Computed values

Formula	Symmetry	System	Theory	Remark	Result
ZrNb3Cr2Mn6	Cm	double counting: fixed, bands: r2scan, kelvin: 600	r²SCAN+DMFT at 600 K with a fixed double counting	-	magnetic ions' share of the states at the poorer edge of the gap by DMFT, taken as 0 if there is no gap or a wide band sets it 0.00 %
Hf₆CO	C2/m, No. 12	-	DFT-r2SCAN	-	colour CIELAB (L*) 77; colour CIELAB (a*) -2; colour CIELAB (b*) 2; colour CIELAB (C*) 3
F4̄3m ZnSe (110)/I4̄2d CuAlS₂ (101) interface	-	-	r²SCAN+rVV10 with HSE06 band edges	-	valence offset (film less substrate) -0.270 eV; conduction offset (film less substrate) -1.06 eV
Ti₃VAl₂N₂	P3m1, No. 156	-	DFT-PBEsol	-	net moment 0.00 μB per atom
ZnMnAs₂O₇	P2₁/c, No. 14	-	r²SCAN+U	-	electron density of states mass 0.35 m_e; effective density of conduction states at 300 K 5.2e+18 per cm³; distance to the next conduction band of its spin 1.86 eV; hole mass 6.3 m_e; hole density of states mass 6.5 m_e; effective density of valence states at 300 K 4.1e+20 per cm³
CdAl₂SiP₄	I4̄2m, No. 121	temperature: 300	Boltzmann equation in r²SCAN+rVV10	-	mean lattice thermal conductivity in r2SCAN with dispersion forces at 300 K 23.1 W/(m K); lattice thermal conductivity in its worst direction at 300 K by the Boltzmann equation in r2SCAN 21.89 W/(m K); ratio of the best direction's lattice thermal conductivity to the worst's at 300 K by the Boltzmann equation in r2SCAN 1.09; mean width of the phonons, as a share of their frequency, at 300 K by the Boltzmann equation in r2SCAN 0.53 %; share of the lattice thermal conductivity that is tunnelling between modes at 300 K by the Boltzmann equation in r2SCAN 0.42 %
Ba₄MnGa₂S₆F₄	Cmce, No. 64	at 300 K	DFT-r2SCAN	-	lattice thermal conductivity (a) 1.5 W/(m K); lattice thermal conductivity (b) 2.1 W/(m K); lattice thermal conductivity (c) 1.6 W/(m K)
I4̄2d MgSiAs₂ (101)/I4̄2d AgAlSe₂ (101) interface, fit 3	-	-	r²SCAN+rVV10 with dielectric-dependent hybrid r²SCAN band edges	this method missed its lab check	valence offset (film less substrate) 0.26 eV; conduction offset (film less substrate) -0.54 eV
K2MgC2O6	R-3m	neutral Mg vacancy, 44-atom cell, from the pure elements	DFT-HSE06	doubtful: it includes the strain energy of another functional's geometry	defect formation energy 9.81 eV
ordered Hg₀.₇₅Zn₀.₂₅Te	P4̄3m, No. 215	-	r²SCAN+rVV10	-	shear modulus 15 GPa; Young's modulus 41 GPa
SrZnVF₆	P312, No. 149	-	r²SCAN+U	-	net moment 0.33 μB per atom
La₄BiAs₂	Cmcm, No. 63	-	r²SCAN+rVV10	-	resistivity times mean free path along worst axis 114 ×10⁻¹⁶ Ω m²; spin polarisation of current -4 %